With r2SCAN, we obtain for BaSr7 (Fm-3m) a magnetic moment of 0.00 μB/formula unit. With r2SCAN, we obtain for NdIr3 (R-3m) (remark: 4f moments left out) a magnetic moment of 0.00 μB/formula unit. Calculations on BaCuSiTe3 (Pc) with r2SCAN yield a magnetic moment of 0.00 μB/formula unit. With r2SCAN, we obtain for Sr2As2O2Se3 (C2/c) a magnetic moment of 0.00 μB/formula unit. With PBEsol, we obtain for PbNbS3 (Pc) a magnetic moment of 0.00 μB/formula unit. With r²SCAN+rVV10, we obtain for Ca2ScO3 (Immm) a magnetic moment of 0.00 μB/formula unit. Calculations on LiLa2FeO6 (R-3) with PBE yield a magnetic moment of 0.00 μB/formula unit. With r2SCAN, we obtain for Hf2Ru5Ga2 (P-3m1) (remark: the magnetic order is undecided) a magnetic moment of 0.00 μB/formula unit.